r2SCAN run on Zr4CAs2N [P-3m1, no. 164] finished: Zr-4d N(EF) per eV per Zr atom = 0.59, C-2p N(EF) per eV per C atom = 0.092, As-4s N(EF) per eV per As atom = 0.009, As-4p N(EF) per eV per As atom = 0.16, N-2p N(EF) per eV per N atom = 0.047
r2SCAN run on Sr3BiO6 [P2_1/c, no. 14] finished: Sr-4d N(EF) per eV per Sr atom = 0.034, Bi-6s N(EF) per eV per Bi atom = 0.001, Bi-6p N(EF) per eV per Bi atom = 0.004, O-2p N(EF) per eV per O atom = 0.61
r2SCAN+rVV10 run on PtTe5 [Cmmm] finished: Pt-5d N(EF) per eV per Pt atom = 0.21, Te-5s N(EF) per eV per Te atom = 0.014, Te-5p N(EF) per eV per Te atom = 0.22
r2SCAN run on Sn4SbAs5 [I4/mmm, no. 139] finished: Sn-5s N(EF) per eV per Sn atom = 0.14, Sn-5p N(EF) per eV per Sn atom = 0.21, Sb-5s N(EF) per eV per Sb atom = 0.076, Sb-5p N(EF) per eV per Sb atom = 0.33, As-4s N(EF) per eV per As atom = 0.028, As-4p N(EF) per eV per As atom = 0.29
r2SCAN run on V2RuSi [Ama2, no. 40] finished: V-3d N(EF) per eV per V atom = 0.74, Ru-4d N(EF) per eV per Ru atom = 0.43, Si-3p N(EF) per eV per Si atom = 0.11